Li3ScF6 [P-3c1, no. 165] by DFT (r2SCAN) → formation energy from the elements -3.60 eV per atom
SrZnP14 [Pnma] by DFT (r2SCAN) → formation energy from the elements -0.28 eV per atom
MgIn2Se4 [P-42m, no. 111] by r²SCAN+rVV10 → formation energy from the elements -0.91 eV per atom
TiAuAl [F-43m] by hybrid DFT (HSE06) (remark: doubtful: it includes the strain energy of another functional's geometry) → formation energy from the elements -0.46 eV per atom
Ta2V3Ge [P6_3/mmc, no. 194] by DFT (r2SCAN) → formation energy from the elements -0.29 eV per atom
Y2TaRu5B2 [P4/mbm, no. 127] by DFT (r2SCAN) → formation energy from the elements -0.54 eV per atom
ZrPdAl2 [P4/mmm, no. 123] by DFT (r2SCAN) → formation energy from the elements -0.73 eV per atom
Ag2ZnGa3 [Pmm2] by DFT (r2SCAN) → formation energy from the elements 0.12 eV per atom
La2RuGe3 [Fmmm, no. 69] by DFT (r2SCAN) → formation energy from the elements -0.76 eV per atom
La2NiRh4Sn3 [P-4m2] by DFT (r2SCAN) → formation energy from the elements -0.66 eV per atom
Ta3Ti2CN4 [P-6m2, no. 187] by vdW-DF2 (remark: doubtful: it includes the strain energy of another functional's geometry) → formation energy from the elements -1.13 eV per atom
Al3AsSb2 [Imm2, no. 44] by DFT (PBEsol) → formation energy from the elements -0.20 eV per atom
ordered GaTe0.25Se0.75 [Cm, no. 8] by rev-vdW-DF2 → formation energy from the elements -0.49 eV per atom
Sr2(VO)3(SeO3)5 [Pnma, no. 62] by r²SCAN+U → formation energy from the elements -1.85 eV per atom
KBe2BO3H2 [R32] by SCAN (remark: doubtful: it includes the strain energy of another functional's geometry) → formation energy from the elements -1.93 eV per atom
Ba7Au2N2 [C2/m] by DFT (r2SCAN) → formation energy from the elements -0.53 eV per atom
Ga5AlAs4Sb2 [P3m1, no. 156] by DFT (r2SCAN) → formation energy from the elements -0.36 eV per atom
LiZn2ScO4 [Aem2] by MACE-MPA-0 (machine-learned potential) → formation energy from the elements -2.27 eV per atom
hexagonal InGaO3 by DFT (r2SCAN) → formation energy from the elements -1.96 eV per atom
Ag2UO4 [I4/mmm, no. 139] by DFT (PBEsol) → formation energy from the elements -1.67 eV per atom
NaGd(NH2)4 [C2/c, no. 15] by DFT (r2SCAN) → formation energy from the elements -0.59 eV per atom
LiYI4 [C2/m, no. 12] by TM (remark: doubtful: it includes the strain energy of another functional's geometry) → formation energy from the elements -1.56 eV per atom
Y6Fe2Sb [Immm] by DFT (r2SCAN) → formation energy from the elements -0.24 eV per atom
Cs2LiEuBr6 [Fm-3m, no. 225] by r²SCAN+rVV10 → formation energy from the elements -1.96 eV per atom